[DFT (PBEsol)] In4GaP2As3 [R3m]: cell volume V (hexagonal axes) = 779.3 Å³, number of formula units Z = 3
[DFT (PBEsol)] Co4Ni3 [I4/mmm]: cell volume V = 147.6 Å³, number of formula units Z = 2
[r2SCAN meta-GGA] Ga3NSbAs [Cc]: cell volume V = 479.6 Å³, number of atoms in the cell = 24
[DFT-LDA] ZnMgO2 [Cm]: cell volume V (16 atoms) = 184.2 Å³, volume per atom = 11.51 Å³
[BKS (force field)] SiO2 [I-42d] (remark: doubtful): cell volume V = 203.1 Å³, number of formula units Z = 4
[DFT (PBEsol)] Pb2SnSiO8 [Cmm2]: cell volume V = 284.6 Å³, number of formula units Z = 2
[r2SCAN meta-GGA] In4Ir [P4/mmm]: cell volume V = 122.6 Å³, number of formula units Z = 1
[DFT (PBEsol)] chalcopyrite AlCuSe2: cell volume V = 341.4 Å³, number of formula units Z = 4